Calculated properties

Formula; Symmetry; Case; Theory; Remark; Result
L12 FePd₃; -; +4.5% biaxial strain in the (110) plane, other dimensions held; MEAM (force field); -; lowest optical-branch frequency at the BZ center (negative for an imaginary mode) 88.64 cm-1
Lu₂GeO₅; C2/c; -; r2SCAN meta-GGA; -; "minimum germanium–oxygen bond distance d_min 1.73 Å; minimum lutetium–oxygen bond distance d_min 2.14 Å"
Ca₃Cd₂As₄; C2/m; on the lattice of Ca3Cd2P4; r2SCAN meta-GGA; -; lowest optical-branch frequency at the BZ center (negative for an imaginary mode) 67.89 cm-1
Ca₂TiTa₂N₅; R3m; -; r2SCAN meta-GGA; -; "crystallographic density D_x 8.08 g/cc; energy relative to the most stable decomposition products 56 meV atom⁻¹; cohesive energy 6.36 eV atom⁻¹; density of states at the Fermi level 0.26 per eV per atom"
lithium tetrafluoroaurate (LiAuF₄); C2/c; -; r2SCAN meta-GGA; -; "average Li Bader charge 0.92 e; average Au Bader charge 1.57 e; average F Bader charge -0.62 e"
brookite (titania); -; point defect Mn_Ti; r²SCAN, against HSE06's band edges; -; "donor depth below E_c 3.24 eV; acceptor ionization energy 2.60 eV; min(E_T − E_V, E_C − E_T) for the deepest defect level 1.27 eV"
Ta₂Co₃Ir₃; Pmmm; -; r2SCAN meta-GGA; -; "plasma frequency 3.00 eV; square root of the mean-square Fermi velocity 2.89 ×10⁵ m/s; ρ_0 × λ 17.5 ×10⁻¹⁶ Ω m²; plasma frequency along the direction where it is lowest 1.61 eV; maximum plasma frequency 3.55 eV; resistivity–mean free path product along the best axis 13.1 ×10⁻¹⁶ Ω m²"
Sc8Ru2Zn; Imm2; -; r2SCAN meta-GGA; -; "imaginary part of the dielectric constant due to interband transitions at 3 eV 17; imaginary part of the dielectric constant due to interband transitions at 5 eV 6.7"
Zn₂MnCl₆; C2/c; -; r²SCAN+U+rVV10; -; "electron effective mass m_n* (density of states) 0.49 m_e; N_c at room temperature 8.5e+18 per cm³; energy separation to the next conduction band of the same spin 0.42 eV; effective mass of holes 8.4 m_e; valence band DOS mass 7.9 m_e; effective DOS N_v (T = 300 K) 5.6e+20 per cm³"
Ca₃YCo₈P₈; P4/mmm; -; r2SCAN meta-GGA; -; formation enthalpy -0.90 eV atom⁻¹
MoCrPd₆; P4/mmm; -; r2SCAN meta-GGA; -; "average Mo Bader charge 1.08 e; average Cr Bader charge 0.95 e; average Pd Bader charge -0.34 e"
Ba₂Sr₂Zn₃Si₅; P-6m2; -; r2SCAN meta-GGA; -; "imaginary part of the dielectric constant due to interband transitions at 0.5 eV 11; imaginary part of the dielectric constant due to interband transitions at 0.75 eV 8.2; imaginary part of the dielectric constant due to interband transitions at 1 eV 6.6; imaginary part of the dielectric constant due to interband transitions at 1.25 eV 17; imaginary part of the dielectric constant due to interband transitions at 1.5 eV 14; imaginary part of the dielectric constant due to interband transitions at 2 eV 13"
K4Cu3CdF12; Im-3m; -; r2SCAN meta-GGA; -; calculated energy gap 0.00 eV
Ni₃Cu₂Zn₃; Immm; -3% biaxial strain in the (001) plane; r2SCAN meta-GGA; -; "near-Fermi-level density of states (DOS, window half-width ≈ 0.2 eV) 0.315 states/eV per atom; strain energy 25.27 meV atom⁻¹; mean in-plane normal stress in the tension-positive convention -12.34 GPa"
Sn(SO3)2; P21/c; interstitial Cu; r²SCAN with HSE06 band edges; -; "no. of unpaired e⁻ (charge +2) 1; no. of unpaired e⁻ (charge +1) 0.00; no. of unpaired e⁻ (charge 0) 1; no. of unpaired e⁻ (charge -1) 0.00"
C19H14N2O4; P-1; -; r²SCAN+rVV10; -; "effective mass of holes at an angle of 13° to [01−1] 5.1 m_e; effective mass of holes at an angle of 13° to [111] 18 m_e; hole effective mass at 31° from the normal to the bc plane 46 m_e"
strontium germanate (SrGeO₃); P-1; point defect V_Sr⁰, site 2i at 0.42 0.84 0.99, Sr-rich; r2SCAN meta-GGA; -; formation enthalpy 10.97 eV
TiZn; P4/mmm; -; r2SCAN meta-GGA; -; maximum integrated spin magnetization within an atomic sphere 0.76 μ_B
RhIn₃; P4₂/mnm; -; r²SCAN + SOC; The undoped crystal's own electrons and holes change the coefficient by 10 μV/K or more up to 10²¹ per cm³ at 300 K, up to 10²¹ at 600 K and up to 10²¹ at 900 K, and the second set's often at heavier doping and lower temperature too. Those values, of which some even have their sign reversed, hang on the overlap, and on giving electrons and holes the same relaxation time. HSE06 gives these bands no gap; "undoped Seebeck coefficient α at room temperature (scattering rate ∝ DOS) -10 μV/K; undoped Seebeck coefficient α at 600 K (scattering rate ∝ DOS) -16 μV/K; undoped Seebeck coefficient α at 900 K (scattering rate ∝ DOS) -19 μV/K"
NaYOsH₆; F-43m; at 4 GPa; r2SCAN meta-GGA; -; "lowest optical-branch frequency at the BZ center (negative for an imaginary mode) 170.0 cm-1; mean clamped-ion dielectric constant 4.912; directionally averaged long-wavelength refractive index 2.216; birefringence n_∥ − n_⊥ relative to the optic axis 0.000"
CoPt(001) grown on TiO₂(112) [I4₁/amd]; -; -; r²SCAN+rVV10; -; "shortest interfacial contact distance 1.91 Å; interface dipole potential step ΔV -1.12 eV"
Mg(0001)/1L-MoS₂; -; -; r²SCAN+rVV10; -; "unrelaxed separation energy per unit area 0.646 J/m2; vertical distance between the monolayer and the surface 2.65 Å; work function Φ of the contact 3.95 eV; E_vac(with sheet) − E_vac(without sheet) 0.702 eV"
LiBaBS₃; P2₁/c; -; HSE06 hybrid DFT; -; calculated energy gap 3.09 eV
HfTi2S6; P-31m; -; r²SCAN+rVV10; -; specific heat capacity at constant volume c_V (T = 298 K) 0.430 J/g·K